Simulation summary

* Nb5Ru in P4/mmm: PET-OMat-S (machine-learned potential) unit cell volume (Z = 1) 105.2 Å³, volume per atom 17.54 Å³